With r2SCAN+D3(BJ)-ATM, we obtain for CuK4CsO2Se in #123 (uniaxial [001] strain of +0.75%) an energy relative to the unstrained cell of 0.279 meV/atom and a uniaxial stress, positive in tension of 0.413 GPa.
Calculations on zinc-blende AlP in F-43m (-1% uniaxial strain along [110]) with rSCAN yield an energy relative to the unstrained cell of 0.932 meV/atom and a uniaxial stress, positive in tension of -1.401 GPa.
Calculations on Si2GeSn in Cm (-1.5% uniaxial strain along [010]) with GFN1-xTB (tight binding) yield an energy relative to the unstrained cell of 1.179 meV/atom and a uniaxial stress, positive in tension of -1.120 GPa.
With SevenNet-0 (machine-learned potential), we obtain for Ni3PdCo3Fe7 in #99 (shear strain of +3.6% between the [001] and [100] directions) an energy relative to the unstrained cell of 3.173 meV/atom and a shear stress of 2.445 GPa.
With vdW-DF-cx, we obtain for In2TeSe in #69 (-2.25% biaxial strain parallel to (010)) an energy relative to the unstrained cell of 6.454 meV/atom and a mean in-plane stress, positive in tension of -1.592 GPa.
Calculations on CdLiNaO2 in #12 (+1.5% biaxial strain parallel to (001)) with PBEsol yield an energy relative to the unstrained cell of 2.152 meV/atom and a mean in-plane stress, positive in tension of 1.733 GPa.
With SevenNet-0+D3(BJ) (machine-learned potential), we obtain for BeS in #164 (-2% biaxial strain parallel to (0001)) an energy relative to the unstrained cell of 8.262 meV/atom and a mean in-plane stress, positive in tension of -4.246 GPa.
With EAM (force field), we obtain for W (-1.5% strain along [110], no Poisson relaxation) an energy relative to the unstrained cell of 5.903 meV/atom and a uniaxial stress, positive in tension of -8.280 GPa.
With r2SCAN, we obtain for Al4GeO8 in #12 (uniaxial [100] strain of -2%) an energy relative to the unstrained cell of 2.209 meV/atom and a uniaxial stress, positive in tension of -3.509 GPa.
Calculations on 3R-WS2 in #160 (uniaxial [11-20] strain of +2.4%) with GFN1-xTB (tight binding) (remark: doubtful: it relaxed to a cell whose proportions differ from the given one's by over 8%) yield an energy relative to the unstrained cell of 5.569 meV/atom and a uniaxial stress, positive in tension of 4.255 GPa.
With SevenNet-0 (machine-learned potential), we obtain for Sc4PAsBi2 in P2/m (+1.8% shear strain between [010] and [001]) an energy relative to the unstrained cell of 0.489 meV/atom and a shear stress of 0.363 GPa.
With LDA, we obtain for NbAlSr2O6 in #225 (+0.5% biaxial strain parallel to (110)) an energy relative to the unstrained cell of 0.594 meV/atom and a mean in-plane stress, positive in tension of 1.946 GPa.
With PET-OMat-S (machine-learned potential), we obtain for VTiHf2O8 in #25 (uniaxial [010] strain of +0.8%) an energy relative to the unstrained cell of 0.645 meV/atom and a uniaxial stress, positive in tension of 2.008 GPa.
Calculations on SnSiGe2 in Pm (+2% uniaxial strain along [010], other dimensions held) with HSE06 yield an energy relative to the unstrained cell of 3.975 meV/atom and a uniaxial stress, positive in tension of 2.506 GPa.
Calculations on ZnMg3O4 in #187 (uniaxial [11-20] strain of +2%) with PET-OMAD-S (machine-learned potential) yield an energy relative to the unstrained cell of 1.093 meV/atom and a uniaxial stress, positive in tension of 1.580 GPa.
With PET-OMat-S (machine-learned potential), we obtain for NiIr2La2 in #71 ((001) biaxial strain, ε∥ = +4.5%, ε⊥ = 0) an energy relative to the unstrained cell of 59.95 meV/atom and a mean in-plane stress, positive in tension of 8.912 GPa.